Computed values

| Crystal | Symmetry | System | Method | Remark | Static relative permittivity |
|---|---|---|---|---|---|
| Na2ThF6 | P321 | - | r2SCAN | - | 14.1 |
| MgTiAs2O6 | P3m1, #156 | - | r2SCAN | - | 22.6 |
| Rb2MnBr4 | I4/mmm, #139 | - | r2SCAN+U+rVV10 and HSE06 | - | 7.9 |
| CsTlO2 | R-3m, #166 | -2.25% biaxial (0001) strain at constant perpendicular cell length | PBEsol | - | 15.1 |
| MgCrN2 | P63/mmc | - | r2SCAN and HSE06 | - | 20.0 |
| MnSc2VO6 | P1, #1 | - | r2SCAN+U and HSE06 | - | 20.8 |
| CoBr2 | P-3m1 | - | r2SCAN+U+rVV10 and HSE06 | - | 6.2 |
| CaBeB2O5 | C2, #5 | - | r2SCAN | - | 8.8 |
| monoclinic LiBO2 | - | - | r2SCAN | - | 5.2 |
| MnZrF6·5H2O | C2, #5 | - | r2SCAN+U+rVV10 and HSE06 | - | 6.8 |
| KAg2FeV2O8 | P-3, #147 | - | r2SCAN+U and HSE06 | - | 12.7 |
| CdHgZnS3 | Imm2, #44 | - | PBEsol | doubtful | 13.4 |